- YPtCuGa$_{2}$ (space group P4/nmm, tetragonal): DFT (r2SCAN) unit-cell volume 177.5 Å³, number of formula units Z 2, volume per atom 17.75 Å³
- Zr$_{2}$TaRu$_{6}$Zn$_{3}$ (space group Cmmm, orthorhombic): DFT (PBEsol) unit-cell volume (Z = 2) 354.8 Å³, volume per atom 14.78 Å³
- RbCuZrS$_{3}$ (space group Cmcm, orthorhombic): DFT (PBEsol) unit-cell volume 526.1 Å³, number of atoms in the cell 24, volume per atom 21.92 Å³
- Sr$_{2}$Pd$_{4}$Zn$_{5}$ (space group Fmmm, orthorhombic): DFT (r2SCAN) unit-cell volume 858.0 Å³, number of atoms in the cell 44, volume per atom 19.50 Å³
- Al$_{4}$Si$_{3}$ (space group Pmma, orthorhombic): DFT (r2SCAN) unit-cell volume 252.1 Å³, number of formula units Z 2
- Sr$_{2}$MgSb$_{2}$ (space group Cmc2$_{1}$, orthorhombic): DFT (r2SCAN) unit-cell volume (Z = 4) 685.4 Å³
- CaPbTe$_{2}$ (space group P4/mmm, tetragonal): LAK unit-cell volume 142.8 Å³, number of formula units Z 1
- ordered ZnSe$_{0.2}$S$_{0.8}$ (space group I$\bar{4}$m2, tetragonal): hybrid DFT (HSE06) unit-cell volume (20 atoms) 411.8 Å³, volume per atom 20.59 Å³
- TaTc (space group Pm$\bar{3}$m, cubic): DFT (r2SCAN) unit-cell volume 31.88 Å³, number of formula units Z 1
- LaScNi$_{2}$Al$_{2}$ (space group P$\bar{3}$m1, trigonal): WC unit-cell volume 110.0 Å³, number of atoms in the cell 6, volume per atom 18.34 Å³
- wurtzite CdTe: r2SCAN+rVV10 unit-cell volume (Z = 2) 139.3 Å³, volume per atom 34.82 Å³
- Y$_{3}$VPd$_{12}$ (space group Im$\bar{3}$m, cubic): DFT (r2SCAN) unit-cell volume 529.3 Å³, number of formula units Z 2, volume per atom 16.54 Å³
- YInF$_{6}$ (space group P4/mmm, tetragonal): PET-MAD-S 1.6 (machine-learned potential) unit-cell volume (Z = 1) 153.0 Å³
- CsLaRh4As4 (space group P4/mmm): r2SCAN+rVV10 unit-cell volume 212.5 Å³, number of formula units Z 1
- Ca$_{2}$Au$_{3}$Ga$_{4}$ (space group Cmce, orthorhombic): DFT (r2SCAN) unit-cell volume (Z = 4) 708.1 Å³, volume per atom 19.67 Å³
- Ga$_{3}$AlBP$_{5}$ (space group Imm2, orthorhombic): GFN1-xTB (tight binding) unit-cell volume (Z = 2) 401.5 Å³
- TaCu2 (space group Fmmm): r2SCAN+rVV10 unit-cell volume (Z = 4) 162.4 Å³
- NbCoSi (space group Imma, orthorhombic): MACE-MPA-0 (machine-learned potential) unit-cell volume (Z = 4) 156.2 Å³, volume per atom 13.02 Å³
- YGa3 (space group R-3m): PET-OMAD-S (machine-learned potential) unit-cell volume (hexagonal axes) 895.2 Å³, number of formula units Z 12
- MnFe$_{5}$Ga$_{2}$N$_{8}$ (space group P$\bar{4}$2m, tetragonal): DFT (r2SCAN) unit-cell volume 177.8 Å³, number of formula units Z 1
- C30H20OTe (space group P-1): rVV10 unit-cell volume 1050 Å³, number of formula units Z 2
- GaAlN2 (space group P4/mmm): MACE-MPA-0 (machine-learned potential) unit-cell volume 36.35 Å³, number of formula units Z 1
- ZrTi$_{4}$N$_{5}$ (space group C2/m, monoclinic): DFT (PBE) unit-cell volume 202.6 Å³, number of formula units Z 2, volume per atom 10.13 Å³
- MgAuSb (space group F-43m): hybrid DFT (HSE06) unit-cell volume (12 atoms) 270.4 Å³
- cubic TlI: BEEF-vdW unit-cell volume (2 atoms) 82.68 Å³, volume per atom 41.34 Å³
- C10H12BrNO4 (space group P-1): r2SCAN+rVV10 unit-cell volume 543.2 Å³, number of formula units Z 2
- CaZnSn$_{2}$O$_{6}$ (space group R3, rhombohedral): DFT (PBE) unit-cell volume (hexagonal axes) 387.9 Å³, number of formula units Z 3
- Pb3S2Se (space group P63/mmc): DFT (PBEsol) unit-cell volume (Z = 2) 388.4 Å³
- MgTiSe$_{3}$ (space group Cm, monoclinic): DFT (LDA) unit-cell volume 431.1 Å³, number of atoms in the cell 20, volume per atom 21.55 Å³
- Ti5Fe4Ag (space group P4/mmm): DFT (r2SCAN) unit-cell volume (10 atoms) 139.7 Å³
- Sr2Mg2PdPtSi4 (space group C222): DFT (r2SCAN) unit-cell volume (20 atoms) 391.3 Å³
- Ti$_{8}$Si (space group I4/mmm, tetragonal): DFT (r2SCAN) unit-cell volume (18 atoms) 296.3 Å³